When Mn₃TiSe₆ (manganese titanium selenide) [R3, no. 146] is calculated with r2SCAN, the magnetization is 0.71 T and the spin polarisation at the Fermi level is 100 %.
When Sc3Pt2Al [Immm] is calculated with HSE06, the mean atomic volume is 18.9 Å³ per atom.
We ran r2SCAN+rVV10 on α-BiBr (evaluated at temperature T = 300 K) and found that its phonon frequency at 50% of cumulative κ_lat (grain size 100 nm) is 32 1/cm and its phonon frequency at 90% of cumulative κ_lat (grain size 100 nm) is 104 1/cm.
We ran r2SCAN on intermetallic Fe₃Co₃Ni₄ [P3m1, no. 156] and found that its density of states within about 0.2 eV of the Fermi energy is 0.850 states/eV per atom, its electron spin polarization in an energy window around EF is -69.13 % and its highest spin magnetic moment among all atomic sites is 2.711 μ_B.
When BeAl₂GeAs₄(102) surface [I4̄2m, no. 121] is calculated with r2SCAN, the surface ionisation energy is 5.39 eV.
When ordered SrGe₀.₅Si₀.₅N₂ [I4̄, no. 82] (lattice parameters set to Ca₂GeSiN₄ values) is calculated with PBEsol, the lowest zone-center optical phonon frequency (negative if imaginary) is 150.0 1/cm, the average ε∞ is 5.386, the zero-frequency electronic refractive index (directional average) is 2.321 and the refractive index difference ne − no is -0.096.
We ran r2SCAN+rVV10 on a monoclinic Al₂O₃(100)/rutile-type IrO₂(101) junction (remark: this method missed its lab check) and found that its ion-clamped dielectric constant of the film perpendicular to its plane is 3.02.
When intermetallic CaAu₅Al₂ [Immm, no. 71] is calculated with r2SCAN, the spectral width of the hyperbolic regime is 0.00 eV and the average interband ε₂ between 800 and 2500 nm is 48.
When the (100) surface of YCu4Al8 [I4/mmm] (ending in half a plane of Al over Al and 4 Cu and, on the other side, ending in half a plane of Al over YAl4) is calculated with r2SCAN, the surface energy γ̄ (mean of top and bottom surfaces) is 1.18 J/m2 and the average isotropic surface stress (positive = tensile) is 2.4 N/m.
We ran PBEsol on intermetallic LiCuAl(011̄1) surface [P3m1, no. 156] and found that its specific surface energy is 1.14 J/m2.
We ran MACE-MPA-0 (machine-learned potential) on Au2SiSe2S [Cmc21] (remark: doubtful: it relaxed to a cell whose proportions differ from the given one's by over 8%) and found that its formation energy per atom is -0.30 eV atom⁻¹.
When 9R Li [R-3m] is calculated with r2SCAN, the number of electrons per f.u. not assigned to any atom is 0.83.